DFT results

r²SCAN gives tetragonal InSr4Zn (space group #123) a unit cell volume (Z = 1) of 234.3 Å³ and a volume per atom of 39.05 Å³.
r²SCAN+rVV10 gives MgMoSeO6 (space group P21212) a unit-cell volume (Z = 2) of 220.9 Å³ and a volume per atom of 12.27 Å³.
r²SCAN+rVV10 gives NaAg2SbS3 (space group Cc) a unit cell volume (28 atoms) of 628.3 Å³ and a volume per atom of 22.44 Å³.
GGA-PBE gives cubic F6NaRbTi (space group #216) a conventional cell volume (36 atoms) of 615.9 Å³.
revPBE gives tetragonal ClHg (space group #139) (remark: it relaxed far from the starting structure) a unit-cell volume of 346.3 Å³ and a number of atoms in the cell of 8.
r²SCAN gives orthorhombic Au3Ga2Sn (space group #51) a unit cell volume of 245.5 Å³ and a number of atoms in the cell of 12.
GGA-PBEsol predicts that SnGe3O8 (space group Immm) has a unit cell volume of 243.2 Å³ and a number of atoms in the cell of 24.
r²SCAN gives orthorhombic N5Sr5Ta (space group #57) a unit cell volume (Z = 4) of 841.7 Å³.
r²SCAN gives orthorhombic CSe15V16 (space group #42) a unit-cell volume of 2269 Å³ and a number of formula units Z of 4.
GGA-PBE gives CoFe2Ni (space group Pmm2) a unit cell volume of 45.42 Å³ and a number of formula units Z of 1.
MACE-MPA-0 (machine-learned potential) gives orthorhombic AsGa3P2 (space group #20) a unit cell volume (24 atoms) of 521.9 Å³.
r²SCAN+rVV10 gives GaHf2GeTe2 (space group P63/mmc) a volume of the unit cell (Z = 2) of 288.7 Å³.